In3Ag2Co2Sb3 (space group P3m1) (-3.6% uniaxial strain along [1-100]) was studied in PBEsol+DMFT, where its linear specific heat coefficient γ equals 14.94 mJ/(mol K²).

Within DFT (r2SCAN), hexagonal neodymium trihydroxide (Nd(OH)3) is found to have a C_V,m at 50 K of 14.7 J/(mol K), a C_V,m at 100 K of 44.1 J/(mol K), a C_V,m at 200 K of 88.9 J/(mol K), a C_V,m at 298 K of 112.7 J/(mol K), a C_V,m at 600 K of 138.6 J/(mol K) and a C_V,m at 1000 K of 148.4 J/(mol K).

HfTe4 (space group P4/mcc, tetragonal) was studied in r2SCAN, quasi-harmonic to first order, at constant pressure, with the electrons' part, if any, where its heat capacity at constant pressure at 300 K (r2SCAN) equals 123.5 J/(mol K).

Ba2Sr6RhIn (space group Fm-3m) was studied in DFT (r2SCAN), where its E_hull equals 87 meV per atom, its atomisation energy per atom equals 2.42 eV per atom, its N(E_F) equals 0.76 per eV per atom, its band-structure Sommerfeld coefficient γ_band equals 17.8 mJ/(mol K²) and its mass density equals 3.33 g cm⁻³.

La3Pt8Ag (space group R3m, rhombohedral) was studied in DFT (r2SCAN), where its E_hull equals 0.0 meV per atom, its atomisation energy per atom equals 6.02 eV per atom, its N(E_F) equals 0.57 per eV per atom, its band-structure Sommerfeld coefficient γ_band equals 16.2 mJ/(mol K²), its mass density equals 14.93 g cm⁻³ and its heat of formation with spin-orbit effects included equals -0.980 eV per atom.

Within DFT (r2SCAN), La3Au2Ga3 (space group Cmcm) is found to have an E_hull of 57 meV per atom, an atomisation energy per atom of 4.21 eV per atom, a N(E_F) of 0.74 per eV per atom, a band-structure Sommerfeld coefficient γ_band of 14.08 mJ/(mol K²), a mass density of 8.53 g cm⁻³ and a heat of formation with spin-orbit effects included of -0.834 eV per atom.

AgFeS2 (space group P63/mmc) was studied in PBEsol+DMFT, where its linear specific heat coefficient γ equals 41.88 mJ/(mol K²).

HfCoB3 (space group Cmcm) was studied in PBEsol+DMFT, where its linear specific heat coefficient γ equals 2.345 mJ/(mol K²).

BaAg2Se2 (space group I4/mmm, tetragonal) was studied in PET-OMAD-S (machine-learned potential), where its minimum optical phonon frequency ω_min at the Γ point (imaginary modes negative) equals 54.69 cm^-1, its average linear CTE at 300 K equals 29.16 ppm/°C, its linear thermal expansion coefficient perpendicular to the c axis at 300 K equals 27.33 ppm/°C, its α_c at 300 K equals 32.82 ppm/°C, its Grüneisen γ(300 K) equals 2.745 and its C_p at 300 K equals 131.25 J/(mol K).

Sm2BiHO (space group I-4m2, tetragonal) was studied in DFT (r2SCAN) (remark: 4f levels left out), where its N(E_F) equals 0.13 per eV per atom, its band-structure Sommerfeld coefficient γ_band equals 1.50 mJ/(mol K²), its mass density equals 8.86 g cm⁻³ and its N(E_F) with SOC equals 0.11 per eV per atom.

ScAu2In (space group Fm-3m, cubic) was studied in DFT (r2SCAN), where its E_hull equals 17 meV per atom, its atomisation energy per atom equals 4.00 eV per atom, its N(E_F) equals 0.43 per eV per atom, its band-structure Sommerfeld coefficient γ_band equals 4.04 mJ/(mol K²), its mass density equals 12.02 g cm⁻³ and its heat of formation with spin-orbit effects included equals -0.698 eV per atom.

Ca3La2N4 (space group C2/m, monoclinic) was studied in PET-OMat, harmonic, on a structure that the potential relaxed and DFT didn't, where its upper-to-lower edge frequency ratio of the lowest phonon band gap (machine-learning potential, 1 if no gap) equals 1, its ZPE (MLIP) equals 44.0 meV per atom and its vibrational entropy at 298 K from a machine-learning potential equals 237.6 J/(mol K).

double perovskite Ca2GaTaO6 was studied in DFT (r2SCAN), where its C_V,m at 50 K equals 23 J/(mol K), its C_V,m at 100 K equals 79 J/(mol K), its C_V,m at 200 K equals 157 J/(mol K), its C_V,m at 298 K equals 195 J/(mol K), its C_V,m at 600 K equals 233 J/(mol K) and its C_V,m at 1000 K equals 243 J/(mol K).

Within DFT (r2SCAN), cobalt mononitride (CoN) (space group F-43m, cubic) is found to have a C_V,m at 50 K of 6.6 J/(mol K), a C_V,m at 100 K of 16.2 J/(mol K), a C_V,m at 200 K of 29.2 J/(mol K), a C_V,m at 298 K of 37.4 J/(mol K), a C_V,m at 600 K of 46.0 J/(mol K) and a C_V,m at 1000 K of 48.4 J/(mol K).

ScPtGe (space group Pnma, orthorhombic) was studied in DFT (r2SCAN), where its E_hull equals 0.0 meV per atom, its atomisation energy per atom equals 5.68 eV per atom, its N(E_F) equals 0.37 per eV per atom, its band-structure Sommerfeld coefficient γ_band equals 2.58 mJ/(mol K²), its mass density equals 9.97 g cm⁻³ and its heat of formation with spin-orbit effects included equals -1.140 eV per atom.

B2PSb (space group R3m, rhombohedral) was studied in PET-OMAD-S (machine-learned potential), where its minimum optical phonon frequency ω_min at the Γ point (imaginary modes negative) equals 139.8 cm^-1, its average linear CTE at 300 K equals 3.702 ppm/°C, its linear thermal expansion coefficient perpendicular to the c axis at 300 K equals 6.384 ppm/°C, its α_c at 300 K equals -1.662 ppm/°C, its Grüneisen γ(300 K) equals 0.725 and its C_p at 300 K equals 69.28 J/(mol K).

Within PBEsol+DMFT, Co4Rh (space group I4/m, tetragonal) (biaxially strained by +2% in the (001) plane) is found to have a linear specific heat coefficient γ of 72.90 mJ/(mol K²).

Within r2SCAN+rVV10, Na6MnSe4 (space group P63mc) is found to have a vibrational contribution to the entropy at 50 K of 55 J/(mol K), a vibrational contribution to the entropy at 100 K of 158 J/(mol K), a vibrational contribution to the entropy at 200 K of 316 J/(mol K), a vibrational contribution to the entropy at 298 K of 418 J/(mol K), a vibrational contribution to the entropy at 600 K of 605 J/(mol K) and a vibrational contribution to the entropy at 1000 K of 745 J/(mol K).

Nb2Ni3B2 (space group Cmmm, orthorhombic) was studied in DFT (r2SCAN), where its E_hull equals 104 meV per atom, its atomisation energy per atom equals 6.05 eV per atom, its N(E_F) equals 0.53 per eV per atom, its band-structure Sommerfeld coefficient γ_band equals 8.82 mJ/(mol K²) and its mass density equals 8.22 g cm⁻³.

Within DFT (r2SCAN), La2RuAl (space group Cm, monoclinic) is found to have an E_hull of 100 meV per atom, an atomisation energy per atom of 4.81 eV per atom, a N(E_F) of 0.80 per eV per atom, a band-structure Sommerfeld coefficient γ_band of 7.56 mJ/(mol K²) and a mass density of 5.70 g cm⁻³.

Within DFT (r2SCAN), Ce5Y3N8 (space group R-3m, rhombohedral) is found to have an E_hull of 18 meV per atom, an atomisation energy per atom of 6.19 eV per atom, a N(E_F) of 0.74 per eV per atom, a band-structure Sommerfeld coefficient γ_band of 28.0 mJ/(mol K²) and a mass density of 7.11 g cm⁻³.

TaMo3Se2S6 (space group Pmm2, orthorhombic) was studied in r2SCAN+rVV10, where its E_hull equals 3 meV per atom, its atomisation energy per atom equals 5.17 eV per atom, its N(E_F) equals 0.21 per eV per atom, its band-structure Sommerfeld coefficient γ_band equals 6.1 mJ/(mol K²), its mass density equals 5.97 g cm⁻³ and its heat of formation with spin-orbit effects included equals -0.982 eV per atom.

Within r2SCAN, harmonic, ScHfN2 (space group R-3m, rhombohedral) is found to have an upper bound over lower bound of the lowest forbidden phonon frequency range (DFT-r2SCAN, 1 if there is none) of 1.33, a zero-point energy E_ZP from r2SCAN phonons of 66.3 meV per atom and a vib. entropy (298 K, r2SCAN) of 72.0 J/(mol K).

PdPt2Ag6 (space group C2/m) was studied in DFT (r2SCAN), where its E_hull equals 69 meV per atom, its atomisation energy per atom equals 3.63 eV per atom, its N(E_F) equals 0.33 per eV per atom, its band-structure Sommerfeld coefficient γ_band equals 7.02 mJ/(mol K²), its mass density equals 12.73 g cm⁻³ and its heat of formation with spin-orbit effects included equals 0.008 eV per atom.